Calculated properties

In2GaP3 in I-4m2 by PBEsol+D3 => frequency of the lowest Γ-point optical mode (negative values denote imaginary frequencies) 59.48 cm^-1
cubic BiTlNa₂ in Fm-3m, cubic by r²SCAN => density 6.82 g/cm³, energy above the lowest-energy combination of other phases -25 meV atom⁻¹, cohesive energy of the solid 2.01 eV/atom
hexagonal WMoN₂ in P-6m2, hexagonal by GGA-PBEsol => atomic volume 10 Å³ per atom
tetragonal Ru₂ScP₂ in I4/mmm, tetragonal by r²SCAN => magnetic moment per atom 0.0 μB per atom
hexagonal Sn₄MnTi in P6₂22, hexagonal by r²SCAN => largest atom-resolved magnetic moment 3.66 μB, saturation magnetisation μ_0M_s 0.27 T, abs(P(E_F)) 12 %, E(lowest non-FM order) − E(FM) 32 meV per magnetic atom
LiCd in Pm-3m by linear response in PBEsol => electron-phonon coupling strength 0.46
orthorhombic AuCs₆SbPo in Imm2, orthorhombic by r²SCAN+rVV10 => heat of formation -0.6 eV/atom
hexagonal Au₅Rb in P6/mmm, hexagonal by r²SCAN => density 13.49 g/cm³, energy above the lowest-energy combination of other phases -43 meV atom⁻¹, cohesive energy of the solid 3.19 eV/atom, DOS(E_F) 0.22 per eV per atom
cubic SrF₂ by GGA-PBEsol => shear modulus (VRH average) 34.68 GPa, Young's modulus (Voigt–Reuss–Hill average) 89.81 GPa, stiffness matrix element C11 125.8 GPa, stiffness matrix element C12 46.53 GPa, stiffness matrix element C44 31.72 GPa; vs lab value: shear modulus = 35 GPa, Young's modulus = 90 GPa (cubic, polycrystal, 293 K, isotropic average from single-crystal data), C11 = 123.5 GPa (fluorite, single crystal, 300 K, ultrasonic), C12 = 45 GPa (cubic, single crystal, 298 K), C44 = 31.7 GPa (cubic, single crystal, 298 K)
orthorhombic Mn₂BaO₈ in Fddd, orthorhombic by r²SCAN+U => density 3.85 g/cm³, energy above the lowest-energy combination of other phases 185 meV atom⁻¹; vs lab value: density = 3.77 g/cm³
orthorhombic SnEu₂CaS₄ in Cmmm, orthorhombic by r²SCAN => magnetic moment per atom 0.0 μB per atom
tetragonal TaCs₂Cl₆ in I4/mmm, tetragonal by DFT-LDA (remark: doubtful: the average over energy may be far from the value at the Fermi level itself, and can even change the other way) => N(E) within ~0.4 eV of E_F 0.559 states/eV per atom